{"compound": "tetragonal Pd₂NiMn", "space_group": "P4/mmm, tetragonal", "method": "r²SCAN", "relative change in magnetic moment per unit volumetric strain, (dM/M)/(dV/V)": 0.25, "bulk modulus of elasticity [GPa]": 168}
{"compound": "Ti2TaVC4", "space_group": "P2/m", "method": "r²SCAN", "μ_0M_s [T]": 0.053, "spin polarization at the Fermi level [%]": 7}
{"compound": "orthorhombic Bi₂Cd", "space_group": "Pnnm, orthorhombic", "system": "reaction: uptake_O2", "method": "the RPA on a reaction (on r2SCAN's orbitals, with some energies from r2SCAN+rVV10)", "remark": "from its rivals", "RPA energy released on O₂ uptake [eV per molecule]": 5.09}
{"compound": "kesterite-type Cu2MgSnSe4", "system": "Tm on Cu's site, site 2c at 0 0.5 0.25, in the growth that favours it most", "method": "r2SCAN with HSE06 band edges", "remark": "further charges may be stable", "defect formation enthalpy with the Fermi energy at midgap [eV]": 1.88}